Computed values

At the DFT (r2SCAN) level, the (110) surface of Zr2NbRh (space group P4/mmm) (11.6 Å film) shows a work function of 3.98 eV. At the DFT (r2SCAN) level, the (110) face of HfTi7N8 (space group Fm-3m, No. 225) (terminated by a half layer of Ti4N4, with HfTi3N4 beneath) shows a work function of 3.56 eV. At the DFT (r2SCAN) level, the (001) face of Nb2MoRh (space group P4/mmm, No. 123) (Rh-terminated, with Nb beneath) shows a work function of 4.26 eV. According to DFT (r2SCAN), the (111) surface of ZrCuSi2 (space group P4/nmm) has a work function of 4.40 eV. At the DFT (r2SCAN) level, the (103) face of BaRh2P2 (space group I4/mmm, No. 139) (Rh-terminated, with P beneath) shows a work function of 3.64 eV. At the hybrid DFT (HSE06) level, the (101) face of LaPd4In2 (space group I4/mmm, No. 139) (t_film = 13.1 Å) shows a work function of 4.33 eV. At the DFT (r2SCAN) level, the (112) face of Rh2VSn (space group I4/mmm, No. 139) (Rh2VSn-terminated, with Rh2VSn beneath) shows a work function of 4.47 eV. At the DFT (r2SCAN) level, the (110) surface of Y5Al3C4 (space group P4/mbm) (ending in Y2C over 2 Al) shows a work function of 3.00 eV.